Within r2SCAN, Sc5Au6Al intermetallic (Immm) is found to have a volume of 18.7 Å³/atom.
the strontium copper oxide Sr2CuO4 (I4/mmm) (external pressure of 8 GPa) was studied in PET-MAD-S 1.6 (machine-learned potential), where its volume equals 12.3 Å³/atom.
Within r2SCAN, the vanadium gallium boride V5GaB2 (I4/mcm) is found to have a volume of 11.4 Å³/atom.
Within rev-vdW-DF2, the ruthenium oxide RuO4 (C2/c) (+2% isotropic strain within the (001) plane) is found to have a volume of 15.8 Å³/atom.